1. Hf1 Mo1 O4 (C2/m): r²SCAN+U and HSE06 electronic permittivity 5.34, ionic permittivity 21.4, refractive index 2.31, birefringence 0.417, reflectance below the gap 0.157, electronic polarisability 10.3 Å³ per formula unit
2. Ag3 F6 I2 Ru1 (C2/m): DFT (r2SCAN) net moment 0.00 μB per atom
3. Ca4PdO6 (R-3c): DFT (r2SCAN) shear modulus 60.7 GPa, Young's modulus 156 GPa, Poisson ratio 0.28, density 4.33 g/cm³, hydrostatic bulk modulus 119 GPa, universal anisotropy index 0.53
4. Ba2Hf3O8 (C2/m), interstitial H: hybrid DFT (HSE06) transition level above valence band (+1/-1) 3.90 eV, transition level below conduction band (+1/-1) 1.80 eV
5. Cr2 Ga1 N1 (P63/mmc): DFT (r2SCAN) volume 11.6 Å³ per atom
6. monoclinic ZrO2 (P21/c), nearest-neighbor Ca_Zr–Sc_Zr pair: PBE0 (remark: the host may rearrange around Ca_Zr–Sc_Zr(-1)) transition level above valence band (-1/-3) 2.01 eV
7. Al1 Tb3 (P63/mmc): r²SCAN with the coupling to phonons Sommerfeld coefficient γ in r2SCAN 17.37 mJ/(mol K²)
8. R-3 TiNb3O6(11-20) with a Fm-3m SrTe(100) overlayer: r²SCAN+rVV10 work of separation 0.723 J/m², shortest distance across 2.37 Å, interface dipole -0.308 eV